Calculated properties

According to PET-OMAD-S (machine-learned potential), GaSc2In2N5 (C2/m) has a min. optical phonon freq. at Γ (imag. as negative) of 113.0 cm-1, an average linear CTE at room temperature of 11.32 ppm/°C, a Grüneisen constant γ at room temperature of 2.163, a Cp at room temperature of 207.8 J/(mol K) and an entropy at 298.15 K of 212.0 J/(mol K).